{"formula": "FeNi₂Te₄", "sg": "C2/m, #12", "xc": "r2SCAN+rVV10", "conventional cell volume (14 atoms) [Å³]": 274.9}
{"formula": "Ti₃Zn₂Ga", "sg": "P3̄m1, #164", "xc": "PBEsol", "unit cell volume (6 atoms) [Å³]": 90.07}
{"formula": "beta-LiGaO₂", "xc": "BLYP", "unit cell volume (Z = 4) [Å³]": 182.7}
{"formula": "Hg2AsP3", "sg": "P21", "xc": "r2SCAN+rVV10", "unit-cell volume (12 atoms) [Å³]": 284.2, "volume per atom [Å³]": 23.68}
{"formula": "BaSrZr₂O₆", "sg": "P4/mmm, #123", "xc": "LDA", "volume of the conventional unit cell [Å³]": 140.1, "number of formula units Z": 1}
{"formula": "RbHgBr3", "sg": "Pm-3m", "xc": "TPSS", "cell volume [Å³]": 179.6, "number of formula units Z": 1}
{"formula": "In₄GaSb₃As₂", "sg": "Cm, #8", "xc": "r2SCAN", "unit-cell volume [Å³]": 623.3, "number of formula units Z": 2, "volume per atom [Å³]": 31.16}
{"formula": "hcp Ir", "sg": "P6₃/mmc, #194", "xc": "TM", "unit cell volume (2 atoms) [Å³]": 28.29}
{"formula": "wolframite-type ScTaO₄", "sg": "P2/c, #13", "xc": "PET-MAD-S 1.6 (machine-learned potential)", "conventional cell volume (Z = 2) [Å³]": 139.5, "volume per atom [Å³]": 11.63}
{"formula": "CaCdO₂", "sg": "P4/mmm, #123", "xc": "PET-OMAD-S (machine-learned potential)", "unit cell volume [Å³]": 52.84, "number of formula units Z": 1}
{"formula": "RuPdZnGa", "sg": "F4̄3m, #216", "xc": "r2SCAN+rVV10", "unit cell volume [Å³]": 215.9, "number of formula units Z": 4, "volume per atom [Å³]": 13.49}
{"formula": "Ta₃NbAu", "sg": "Cm, #8", "xc": "MACE-MPA-0 (machine-learned potential)", "volume of the unit cell [Å³]": 179.8, "number of formula units Z": 2}
{"formula": "Ti4Cr2Ag3O13", "sg": "C2/m", "xc": "PBE+U", "cell volume V [Å³]": 524.0, "number of formula units Z": 2}
{"formula": "Rb₃P", "sg": "P6₃/mmc, #194", "xc": "r2SCAN", "unit cell volume (8 atoms) [Å³]": 324.4}
{"formula": "InTaN₂", "sg": "I4̄2d, #122", "xc": "r2SCAN", "unit-cell volume [Å³]": 297.6, "number of formula units Z": 4, "volume per atom [Å³]": 18.60}
{"formula": "HfMn₂H₂", "sg": "I4̄, #82", "xc": "r2SCAN", "unit cell volume [Å³]": 214.2, "number of formula units Z": 4}
{"formula": "Ni₃InSn₂", "sg": "R32, #155", "xc": "PBEsol", "unit-cell volume (hexagonal axes, Z = 6) [Å³]": 606.0}
{"formula": "KAuTe₂", "sg": "P4/mbm, #127", "xc": "LDA", "unit cell volume (8 atoms) [Å³]": 241.6}
{"formula": "WV₃O₈", "sg": "Cmmm, #65", "xc": "CHGNet 0.3.0 (machine-learned potential)", "unit cell volume [Å³]": 264.7, "number of formula units Z": 2}
{"formula": "hcp Hf", "xc": "PET-OMAD-S (machine-learned potential)", "volume of the unit cell (2 atoms) [Å³]": 43.43}
{"formula": "MgZn₂O₃", "sg": "Immm, #71", "xc": "r2SCAN", "conventional cell volume [Å³]": 115.0, "number of atoms in the cell": 12, "volume per atom [Å³]": 9.580}
{"formula": "RbNbO3", "sg": "P4mm", "xc": "PET-OMAD-S (machine-learned potential)", "remark": "doubtful: the cells may differ in a second way, such as a distortion that only some of them made, so their differences needn't come from the stated change", "unit cell volume (5 atoms) [Å³]": 80.18}
{"formula": "AlSiS", "sg": "R3̄m, #166", "xc": "optB88-vdW", "volume of the conventional unit cell (hexagonal axes, Z = 6) [Å³]": 390.7}
{"formula": "Tl3AsSe3", "sg": "R3m", "xc": "PBEsol", "cell volume V (hexagonal axes) [Å³]": 584.8, "number of atoms in the cell": 21, "volume per atom [Å³]": 27.85}
{"formula": "Bi₂SbGaS₆", "sg": "R3m, #160", "xc": "rVV10", "conventional cell volume (hexagonal axes) [Å³]": 736.9, "number of formula units Z": 3}
{"formula": "C₁₂H₆N₂O₂S", "sg": "P2₁/c, #14", "xc": "r2SCAN+D4", "unit-cell volume [Å³]": 993.6, "number of atoms in the cell": 92}
{"formula": "ReLi₂Cl₆", "sg": "R3̄, #148", "xc": "rVV10", "remark": "not the ground state", "conventional cell volume (hexagonal axes, Z = 3) [Å³]": 577.3}
{"formula": "RuPd₂Au₆", "sg": "Immm, #71", "xc": "PET-OMat-S (machine-learned potential)", "unit cell volume (18 atoms) [Å³]": 304.4}
{"formula": "CsFeCrF₆", "sg": "Imma, #74", "xc": "r2SCAN+U", "unit cell volume [Å³]": 567.4, "number of atoms in the cell": 36, "volume per atom [Å³]": 15.76}
{"formula": "Cs₆Cu₂Si₂Te₇Se", "sg": "Pm, #6", "xc": "r2SCAN", "unit cell volume [Å³]": 754.7, "number of atoms in the cell": 18}
{"formula": "CaAg2SnSe4", "sg": "I-42m", "xc": "r2SCAN", "unit cell volume (16 atoms) [Å³]": 469.2, "volume per atom [Å³]": 29.32}
{"formula": "Zr₂Ti₂C₃", "sg": "C2/m, #12", "xc": "PBEsol", "volume of the unit cell (14 atoms) [Å³]": 183.0}